Calculated properties

MgZnGeO₄ [Imma]; r2SCAN meta-GGA; quadrupole coupling size (Zn) 9.54 MHz; highest NQR line (Zn) 2.85 MHz; field gradient Vzz (Ge) -0.44 ×10²¹ V/m²; field gradient's asymmetry (Ge) 0.88; quadrupole coupling size (Ge) 2.11 MHz; highest NQR line (Ge) 0.328 MHz
NbNi2B2 [I4/mmm]; r2SCAN meta-GGA; quadrupole coupling size (Ni) 5.20 MHz; highest NQR line (Ni) 2.69 MHz; field gradient Vzz (B) -0.16 ×10²¹ V/m²; field gradient's asymmetry (B) 0.09; quadrupole coupling size (B) 0.156 MHz; highest NQR line (B) 0.078 MHz
HfZrTiNi₂Pd₂As₄ [Pm]; r2SCAN meta-GGA; quadrupole coupling size (Zr) 16.9 MHz; highest NQR line (Zr) 4.94 MHz; field gradient Vzz (Ti) -1.43 ×10²¹ V/m²; field gradient's asymmetry (Ti) 0.01; quadrupole coupling size (Ti) 8.51 MHz; highest NQR line (Ti) 1.82 MHz
Pr₈CoGa₃ [P6₃mc]; r2SCAN meta-GGA; quadrupole coupling size (Ga) 10.7 MHz; highest NQR line (Ga) 6.05 MHz
BaPd2Sn5 [Immm]; r2SCAN meta-GGA; quadrupole coupling size (Pd) 27.0 MHz; highest NQR line (Pd) 8.10 MHz
HfTaSe₄ [P2/m]; r2SCAN+rVV10; quadrupole coupling size (Ta) 1067 MHz; highest NQR line (Ta) 226 MHz
MgHfIr2 [P4/mmm]; r2SCAN meta-GGA; quadrupole coupling size (Hf) 348 MHz; highest NQR line (Hf) 74.6 MHz
BaMg₂Au₄Zn [R3̄m]; r2SCAN meta-GGA; quadrupole coupling size (Mg) 6.16 MHz; highest NQR line (Mg) 1.85 MHz; field gradient Vzz (Zn) 1.76 ×10²¹ V/m²; field gradient's asymmetry (Zn) 0.00; quadrupole coupling size (Zn) 5.18 MHz; highest NQR line (Zn) 1.55 MHz
LaSc₂ [R3̄m]; r2SCAN meta-GGA; quadrupole coupling size (Sc) 9.38 MHz; highest NQR line (Sc) 2.01 MHz
NbPt₂Cu [P4/mmm]; r2SCAN meta-GGA; quadrupole coupling size (Cu) 3.15 MHz; highest NQR line (Cu) 1.58 MHz
Na₂CaThF₈ [I4̄m2]; r2SCAN meta-GGA; quadrupole coupling size (Th) 334 MHz; highest NQR line (Th) 100 MHz; field gradient Vzz (F) 1.88 ×10²¹ V/m²; field gradient's asymmetry (F) 0.44
Ba₂InGaN [P2₁/m]; r2SCAN+rVV10; quadrupole coupling size (Ga) 59.5 MHz; highest NQR line (Ga) 30.9 MHz; field gradient Vzz (N) 1.34 ×10²¹ V/m²; field gradient's asymmetry (N) 0.89; quadrupole coupling size (N) 0.662 MHz; highest NQR line (N) 0.644 MHz
RbCaCoCl₅ [C2/c]; r2SCAN+U+rVV10; quadrupole coupling size (Ca) 3.16 MHz; highest NQR line (Ca) 0.674 MHz; field gradient Vzz (Co) -1.76 ×10²¹ V/m²; field gradient's asymmetry (Co) 0.75; quadrupole coupling size (Co) 17.8 MHz; highest NQR line (Co) 3.59 MHz
Cs2Sc2NpTe6 [C2/m]; r2SCAN+rVV10; quadrupole coupling size (Sc) 1.82 MHz; highest NQR line (Sc) 0.391 MHz
niobium gallium carbide MAX phase [P6₃/mmc]; r2SCAN meta-GGA; quadrupole coupling size (Ga) 56.4 MHz; highest NQR line (Ga) 28.2 MHz; field gradient Vzz (C) 0.09 ×10²¹ V/m²; field gradient's asymmetry (C) 0.00
LaZn₄Ga₃ [P4/mmm]; r2SCAN meta-GGA; quadrupole coupling size (Zn) 6.30 MHz; highest NQR line (Zn) 1.88 MHz